First-principles data

Compound; Symmetry; Functional; Remark; Total spin moment [μB/formula unit]
Ag1 Li1 S1; P42/ncm; DFT-r2SCAN; -; 0.00
Ti2MnFe3; P63/mmc; DFT-r2SCAN; -; 6.97
Mg1 O5 V2; Cmcm; HISS; other calculations of this phase find no net moment; 2.0
zinc iron oxide (ZnFe2O4); R-3m; r²SCAN+U; -; 0.00
9R-BaMnO3; R-3m; r²SCAN+U; -; 0.00
Ba1 Ir1 O6 Ta1; P312; DFT-HSE06; another spin order may be lower; 2.00
C6H13Cl3CoN2; P21; r²SCAN+rVV10; -; 3.0
Co1 Ga1 O5 Sr2; Fmmm; DFT-r2SCAN; -; 0.00